Calculated properties

* Pbam Y<sub>4</sub>C<sub>5</sub> (010)/Pmn2<sub>1</sub> Ag<sub>3</sub>PSe<sub>4</sub> (110) interface: r2SCAN+rVV10 shortest nearest-neighbor distance across the interface 2.00 Å, interface dipole -1.83 eV
* R3m NiS (11-20)/Fm-3m CrN (100) interface: r2SCAN+rVV10 shortest nearest-neighbor distance across the interface 1.93 Å, interface dipole 1.50 eV